{"formula": "Y2AgSi3", "sg": "Imm2", "xc": "DFT (r2SCAN)", "EFG tensor eigenvalue Vzz for Ag [×10²¹ V/m²]": 5.88, "η of the EFG at Ag": 0.40}
{"formula": "AsBi2Hf4P", "sg": "P-3m1", "xc": "DFT (r2SCAN)", "a-axis lattice constant [Å]": 3.886, "c lattice constant [Å]": 13.35}
{"formula": "Rb4Pa3Si4O17", "sg": "C2/m", "xc": "DFT (r2SCAN)", "minimum silicon–oxygen bond distance d_min [Å]": 1.62, "minimum protactinium–oxygen bond distance d_min [Å]": 2.12, "minimum rubidium–oxygen bond distance d_min [Å]": 3.02}
{"formula": "manganese chromium selenide (Mn3CrSe6)", "sg": "R-3", "xc": "DFT (r2SCAN)", "stiffness coefficient c15 [GPa]": 3.4}
{"formula": "lithium thallium cobalt chloride (LiTl3Co2Cl8)", "sg": "P-3m1", "xc": "hybrid DFT (HSE06)", "computed Eg [eV]": 4.23}
{"formula": "europium bismuth iron oxide (Eu2BiFeO7)", "sg": "Imma", "xc": "r2SCAN+U", "unscreened plasma frequency [eV]": 0.86, "square root of the mean-square Fermi velocity [×10⁵ m/s]": 1.01, "ρ·λ [×10⁻¹⁶ Ω m²]": 89.5, "minimum unscreened plasma frequency [eV]": 0.49, "maximum plasma frequency [eV]": 1.32, "resistivity scaling figure of merit ρλ for the best axis [×10⁻¹⁶ Ω m²]": 52.4}
{"formula": "La4SnSbO", "sg": "Cmcm", "xc": "r2SCAN+rVV10", "N(EF) with SOC [per eV per atom]": 0.57}
{"formula": "Ca2CoAuN", "sg": "P4/mmm", "xc": "DFT (r2SCAN)", "EFG tensor eigenvalue Vzz for N [×10²¹ V/m²]": -2.47, "η of the EFG at N": 0.00, "N quadrupolar coupling magnitude [MHz]": 1.22, "position of the highest-frequency peak in the nitrogen NQR spectrum [MHz]": 0.917}